Computed values

r2SCAN meta-GGA run on tetragonal Hf₂Hg in I4/mmm finished: interband ε2 (0.5 eV) = 10, interband ε2 (0.75 eV) = 8.1, interband ε2 (1 eV) = 13, interband ε2 (1.25 eV) = 20, interband ε2 (1.5 eV) = 18, interband ε2 (2 eV) = 19